Q: What does PET-MAD-S 1.6+D3(BJ) (machine-learned potential) give for Mo3S3SeTe2 [Cm]?
A: The conventional cell volume (18 atoms) is 374.5 Å³.

Task: estimate the r2SCAN+rVV10 result for monoclinic AuPtTe4 [No. 12].
Answer: conventional cell volume 306.0 Å³ and number of formula units Z 2

Task: estimate the r2SCAN result for monoclinic IrCoHf2As2 [No. 6].
Answer: conventional cell volume 419.5 Å³ and number of atoms in the cell 24

Task: estimate the LDA result for hexagonal Al3Ta5C [No. 193].
Answer: conventional cell volume (Z = 2) 268.0 Å³

Q: What does PBE+D3(BJ) give for monoclinic SnPb3I8 [No. 10]?
A: The conventional cell volume is 501.6 Å³, the number of atoms in the cell is 12 and the volume per atom is 41.80 Å³.

Q: What does PBEsol give for tetragonal Mg3SrSiN4 [No. 88]?
A: The conventional cell volume is 1794 Å³ and the number of atoms in the cell is 144.

Q: What does PET-OMat-S (machine-learned potential) give for CdHg2ZnSTe3 [Amm2]?
A: The conventional cell volume is 517.2 Å³ and the number of formula units Z is 2.

Q: What does PBE give for tetragonal WLi4O4 [No. 87]?
A: The conventional cell volume is 188.4 Å³ and the number of atoms in the cell is 18.

Task: estimate the optPBE-vdW result for YScS3 [Cmcm].
Answer: conventional cell volume (Z = 4) 418.7 Å³

Q: What does EAM (force field) give for orthorhombic Ni2Pd [No. 71]?
A: The conventional cell volume is 74.47 Å³ and the number of formula units Z is 2.

Q: What does r2SCAN give for Ni3Tl2S2 [P63mc]?
A: The conventional cell volume (14 atoms) is 286.2 Å³ and the volume per atom is 20.44 Å³.

Q: What does PBE give for monoclinic TiZrHf2O8 [No. 12]?
A: The conventional cell volume is 294.4 Å³, the number of formula units Z is 2 and the volume per atom is 12.27 Å³.

Q: What does r2SCAN give for rhombohedral SnAg2SbSe4 [No. 166]?
A: The conventional cell volume (hexagonal axes) is 562.8 Å³ and the number of atoms in the cell is 24.

Task: estimate the LDA result for orthorhombic ordered In0.25Ga0.75P0.5Sb0.5 [No. 38].
Answer: conventional cell volume 397.7 Å³ and number of atoms in the cell 16

Q: What does r2SCAN+SOC give for rhombohedral SnCaNa2Br6 [No. 146]?
A: The conventional cell volume (hexagonal axes, 30 atoms) is 956.0 Å³.

Q: What does LDA give for trigonal vanadium disulfide (VS2) [No. 164]?
A: The conventional cell volume (Z = 1) is 46.44 Å³.

Q: What does revTPSS give for demicheleite-(Br) (bismuth sulfide bromide) [No. 62]?
A: The conventional cell volume (Z = 4) is 334.9 Å³.

Q: What does r2SCAN give for cubic Ga5Sc3O12 [No. 230]?
A: The conventional cell volume (Z = 8) is 1706 Å³.

Q: What does RPBE give for rocksalt silver(I) fluoride?
A: The conventional cell volume (Z = 4) is 137.8 Å³ and the volume per atom is 17.23 Å³.

Q: What does SevenNet-0 (machine-learned potential) give for orthorhombic Zn2CdS2Se [No. 44]?
A: The conventional cell volume (Z = 2) is 278.4 Å³.

Task: estimate the r2SCAN+rVV10 result for NdBi2 [Cmce].
Answer: conventional cell volume (24 atoms) 757.9 Å³

Task: estimate the r2SCAN result for tetragonal InRh5Sc2B2 [No. 127].
Answer: conventional cell volume (Z = 2) 276.2 Å³

Task: estimate the r2SCAN result for rhombohedral Sc5La [No. 155].
Answer: conventional cell volume (hexagonal axes, Z = 3) 479.7 Å³ and volume per atom 26.65 Å³

Task: estimate the r2SCAN result for orthorhombic ordered Hf0.5Zr0.5NiGe [No. 31].
Answer: conventional cell volume 183.7 Å³, number of atoms in the cell 12 and volume per atom 15.31 Å³